DFT results

Within r²SCAN, cubic perovskite potassium cadmium fluoride is found to have an elastic constant (C11) of 129 GPa, an elastic constant (C12) of 34.2 GPa and an elastic constant (C44) of 14.6 GPa.
Within LDA, Hf4CN3 (P4/mmm, #123) is found to have a density of states within about 0.2 eV of the Fermi level of 0.259 states/eV per atom.
Within r2SCAN+rVV10 shifted to the HSE06 gap, CsGeIBr2 (P4/mmm, #123) is found to have a refractive index at 589 nm (across c) of 2.98 and a refractive index at 589 nm (along c) of 3.42.
Within r2SCAN with HSE06 band edges, a substitutional P impurity at the Si site (P_Si) in FeSi-type ruthenium monosilicide (under the most favorable growth conditions for the defect) (remark: further charges may be stable) is found to have a formation energy with Fermi level in mid gap of 0.50 eV.